formula & symmetry & theory & κL along a at room temperature (BTE, r2SCAN) [W/m·K] & lattice thermal conductivity along the b axis at room temperature (BTE, r2SCAN) [W/m·K] & κph ∥ c (300 K, BTE, r2SCAN) [W/m·K] & Λ50 at room temperature (phonon BTE, r2SCAN) [nm] & mean κ_lat at room temperature with no phonon–isotope scattering (r2SCAN phonon BTE) [W/m·K] & r2SCAN BTE 4ph share of heat-carrying phonon scattering at room temperature [%] \\
\hline
Zn5Se4S & R3m, rhombohedral & r2SCAN & 15.57 & 15.57 & 13.28 & 210.4 & 15.41 & 14.3 \\
ZnSr3O4 & R-3c, rhombohedral & r2SCAN & 2.85 & 2.85 & 3.05 & 13.8 & 2.93 & 7.0 \\
Y2CS & R-3m & r2SCAN & 13.29 & 13.29 & 9.97 & 31.6 & 12.25 & 5.6 \\
TiYSbO6 & P312, trigonal & r2SCAN & 9.42 & 9.42 & 7.43 & 41.3 & 8.78 & 3.4 \\